Ba₂LaCu₂VO₈ in #123 | r²SCAN | energy above hull 86 meV/atom | cohesive energy 5.56 eV/atom | states at Fermi level 0.08 per eV per atom | unenhanced Sommerfeld coefficient 2.8 mJ/(mol K²) | density 6.61 g/cm³